Simulation summary

Y₃ScMg₄ (#123) by r2SCAN => ΔE_hull 7 meV/atom, crystal binding energy relative to isolated atoms 2.99 eV/atom, D(E_F) 0.90 per eV per atom, bare electronic specific heat coefficient γ 16.96 mJ/(mol K²), D_calc 3.19 g/cm^3
Zr₃Rh₂ (#123) by r2SCAN => ΔE_hull 47 meV/atom, crystal binding energy relative to isolated atoms 6.25 eV/atom, D(E_F) 0.76 per eV per atom, bare electronic specific heat coefficient γ 8.95 mJ/(mol K²), D_calc 8.52 g/cm^3
La₂Pd₂Pt₄P (#139) by r2SCAN => ΔE_hull 90 meV/atom, crystal binding energy relative to isolated atoms 5.65 eV/atom, D(E_F) 0.39 per eV per atom, bare electronic specific heat coefficient γ 8.19 mJ/(mol K²), D_calc 12.74 g/cm^3, formation energy with SOC -0.923 eV/atom
Zr₂Co₂Al (#71) by r2SCAN => ΔE_hull 68 meV/atom, crystal binding energy relative to isolated atoms 5.26 eV/atom, D(E_F) 0.62 per eV per atom, bare electronic specific heat coefficient γ 7.25 mJ/(mol K²), D_calc 6.84 g/cm^3
Sr2CuRhO6 (I4/m) by r2SCAN => ΔE_hull 25 meV/atom, crystal binding energy relative to isolated atoms 4.73 eV/atom, D(E_F) 0.21 per eV per atom, bare electronic specific heat coefficient γ 4.9 mJ/(mol K²), D_calc 6.07 g/cm^3
MgCoGa₃ (#62) by r2SCAN => ΔE_hull 85 meV/atom, crystal binding energy relative to isolated atoms 3.12 eV/atom, D(E_F) 0.55 per eV per atom, bare electronic specific heat coefficient γ 6.45 mJ/(mol K²), D_calc 6.11 g/cm^3
CeAmV₂O₈ (#119) by r²SCAN+U => ΔE_hull 0.0 meV/atom, D(E_F) 0.62 per eV per atom, bare electronic specific heat coefficient γ 17.4 mJ/(mol K²), D_calc 5.84 g/cm^3, electronic density of states N(E_F) with SO coupling 0.53 per eV per atom
Ba₂Ag₄InGe₃ (#115) by r2SCAN => ΔE_hull 86 meV/atom, crystal binding energy relative to isolated atoms 3.27 eV/atom, D(E_F) 0.46 per eV per atom, bare electronic specific heat coefficient γ 10.9 mJ/(mol K²), D_calc 7.21 g/cm^3
CsMn₂P₂ (#139) by r2SCAN => ΔE_hull 0.0 meV/atom, crystal binding energy relative to isolated atoms 3.46 eV/atom, D(E_F) 0.76 per eV per atom, bare electronic specific heat coefficient γ 9.00 mJ/(mol K²), D_calc 4.16 g/cm^3
Ti4Nb2Mo (P-1) by r2SCAN => ΔE_hull 44 meV/atom, crystal binding energy relative to isolated atoms 5.32 eV/atom, D(E_F) 1.17 per eV per atom, bare electronic specific heat coefficient γ 19.39 mJ/(mol K²), D_calc 6.57 g/cm^3
La₃Pd₄Sb₄ (#71) by r2SCAN => ΔE_hull 39 meV/atom, crystal binding energy relative to isolated atoms 4.58 eV/atom, D(E_F) 0.37 per eV per atom, bare electronic specific heat coefficient γ 9.6 mJ/(mol K²), D_calc 8.14 g/cm^3, formation energy with SOC -1.083 eV/atom
V₅Ge₂Si (#140) by r2SCAN => ΔE_hull 0.0 meV/atom, crystal binding energy relative to isolated atoms 4.98 eV/atom, D(E_F) 0.46 per eV per atom, bare electronic specific heat coefficient γ 8.72 mJ/(mol K²), D_calc 6.62 g/cm^3
Pu2F5 (Ibam) by r2SCAN => ΔE_hull 0.0 meV/atom, crystal binding energy relative to isolated atoms 5.55 eV/atom, D(E_F) 1.26 per eV per atom, bare electronic specific heat coefficient γ 20.79 mJ/(mol K²), D_calc 10.14 g/cm^3, formation energy with SOC -3.922 eV/atom
Ti₈IrPd₃ (#123) by r2SCAN => ΔE_hull 4 meV/atom, crystal binding energy relative to isolated atoms 5.27 eV/atom, D(E_F) 0.57 per eV per atom, bare electronic specific heat coefficient γ 16.2 mJ/(mol K²), D_calc 7.86 g/cm^3, formation energy with SOC -0.529 eV/atom
Mg₂Au₄Ga (#12) by r2SCAN => ΔE_hull 111 meV/atom, crystal binding energy relative to isolated atoms 3.19 eV/atom, D(E_F) 0.28 per eV per atom, bare electronic specific heat coefficient γ 4.62 mJ/(mol K²), D_calc 11.5 g/cm^3, formation energy with SOC -0.348 eV/atom
Ca2MgAg3 (P63/mmc) by r2SCAN => ΔE_hull 26 meV/atom, crystal binding energy relative to isolated atoms 2.66 eV/atom, D(E_F) 0.59 per eV per atom, bare electronic specific heat coefficient γ 8.28 mJ/(mol K²), D_calc 5.20 g/cm^3
NpNi₄Hg (#216) by r2SCAN => ΔE_hull 0.0 meV/atom, crystal binding energy relative to isolated atoms 4.12 eV/atom, D(E_F) 0.46 per eV per atom, bare electronic specific heat coefficient γ 6.48 mJ/(mol K²), D_calc 13.02 g/cm^3, formation energy with SOC -0.236 eV/atom
Zr₁₅N₁₆ (#2) by r2SCAN => ΔE_hull 10 meV/atom, crystal binding energy relative to isolated atoms 7.14 eV/atom, D(E_F) 0.29 per eV per atom, bare electronic specific heat coefficient γ 21.4 mJ/(mol K²), D_calc 6.91 g/cm^3
Sc₄Nb₂Ge₃C₃ (#15) by r2SCAN => ΔE_hull 33 meV/atom, crystal binding energy relative to isolated atoms 6.07 eV/atom, D(E_F) 0.37 per eV per atom, bare electronic specific heat coefficient γ 10.6 mJ/(mol K²), D_calc 5.47 g/cm^3
V4MnGa (P4/mmm) by r2SCAN => ΔE_hull 94 meV/atom, crystal binding energy relative to isolated atoms 4.29 eV/atom, D(E_F) 0.74 per eV per atom, bare electronic specific heat coefficient γ 10.50 mJ/(mol K²), D_calc 6.56 g/cm^3
Y2CoSn6 (Cmmm) by r2SCAN => ΔE_hull 15 meV/atom, crystal binding energy relative to isolated atoms 4.03 eV/atom, D(E_F) 0.40 per eV per atom, bare electronic specific heat coefficient γ 8.37 mJ/(mol K²), D_calc 7.25 g/cm^3, formation energy with SOC -0.412 eV/atom
Sc₂Nb₄Al₃C₃ (#15) by r2SCAN => ΔE_hull 0.0 meV/atom, crystal binding energy relative to isolated atoms 6.27 eV/atom, D(E_F) 0.53 per eV per atom, bare electronic specific heat coefficient γ 15.0 mJ/(mol K²), D_calc 5.20 g/cm^3
BaSrCa₂Pt (#123) by r2SCAN => ΔE_hull 67 meV/atom, crystal binding energy relative to isolated atoms 3.18 eV/atom, D(E_F) 0.63 per eV per atom, bare electronic specific heat coefficient γ 7.45 mJ/(mol K²), D_calc 4.01 g/cm^3, formation energy with SOC -0.421 eV/atom
K₄U₃ZrSe₈ (#166) by r²SCAN+rVV10 => ΔE_hull 19 meV/atom, crystal binding energy relative to isolated atoms 4.68 eV/atom, D(E_F) 0.33 per eV per atom, bare electronic specific heat coefficient γ 12.3 mJ/(mol K²), D_calc 5.74 g/cm^3, formation energy with SOC -1.585 eV/atom